DFT results

Formula  Space group  Theory  Remark  Result
FeAg2Cu  P4/mmm  PET-OMat-S (machine-learned potential)  -  volume of the unit cell 59.70 Å³; number of formula units Z 1; volume per atom 14.92 Å³
WRe  Pm3̄m  r²SCAN  -  volume of the conventional unit cell 30.68 Å³; number of formula units Z 1
tin monoselenide  Cc  rev-vdW-DF2  -  cell volume V 216.7 Å³; number of atoms in the cell 8
HgAl₂Se₂  R3̄m  PET-OMAD-S (machine-learned potential)  doubtful: it relaxed to a cell whose proportions differ from the given one's by over 8%  unit cell volume (hexagonal axes, 15 atoms) 394.2 Å³
PbBi₃O₇  C222₁  MACE-MPA-0 (machine-learned potential)  -  cell volume V (Z = 4) 691.0 Å³; volume per atom 15.71 Å³
CdSiAsP  I2₁2₁2₁  PET-OMAD-S (machine-learned potential)  -  conventional cell volume 356.0 Å³; number of atoms in the cell 16
Ba₂MgAu  P3m1  r²SCAN  -  unit-cell volume 176.0 Å³; number of atoms in the cell 4
KLiCd₃O₄  Cm  MACE-MPA-0+D3(BJ) (machine-learned potential)  -  volume of the unit cell 275.9 Å³; number of atoms in the cell 18